VMnO₄ (#65) by PBEsol → unit-cell volume (Z = 2) 113.5 Å³
Al₅NP₂As₂ (#160) by GFN1-xTB (tight binding) → volume of the unit cell (hexagonal axes, Z = 3) 591.8 Å³, volume per atom 19.73 Å³
Pd₂YbSi (#62) by r2SCAN → conventional cell volume 277.8 Å³, number of formula units Z 4, volume per atom 17.36 Å³
Rb2CuVS4 (Fddd) by r²SCAN0 → unit cell volume 1719 Å³, number of formula units Z 8
Fe₃Pt₄Co (#139) by r2SCAN (remark: not the ground state; doubtful: the cells may be in different spin or electronic states, so their differences needn't come from the stated change) → cell volume V 220.9 Å³, number of atoms in the cell 16, volume per atom 13.81 Å³
niobium phosphide (#225) by PBE → conventional cell volume 130.3 Å³, number of atoms in the cell 8
Al₂CaTe₄ (#97) by PBEsol → unit cell volume 424.3 Å³, number of formula units Z 2
PbAl (#166) by EAM (force field) → unit cell volume (hexagonal axes, Z = 3) 148.9 Å³, volume per atom 24.81 Å³
CsFe2SnCl8 (C2/m) by r²SCAN+U+rVV10 → conventional cell volume 697.0 Å³, number of formula units Z 2
Ga₃YN₄ (#8) by r²SCAN+rVV10 → conventional cell volume 206.4 Å³, number of formula units Z 2
Au₅SiP (#123) by r2SCAN → cell volume V (7 atoms) 124.4 Å³
CuTm₅Si₂ (#63) by r2SCAN → unit cell volume (Z = 4) 743.0 Å³, volume per atom 23.22 Å³
ZnCu₂SiTe₂S₂ (#1) by r2SCAN → cell volume (Z = 1) 175.2 Å³, volume per atom 21.90 Å³
cubic Sr2Si (Fm-3m) by BLYP+D3(BJ) → volume of the unit cell 426.2 Å³, number of formula units Z 4
Mo₃TiSSe₇ (#8) by r²SCAN+D3(BJ) → unit-cell volume 489.6 Å³, number of formula units Z 2
GaAlSb2 (P3m1) by PBE → cell volume 363.1 Å³, number of formula units Z 3, volume per atom 30.26 Å³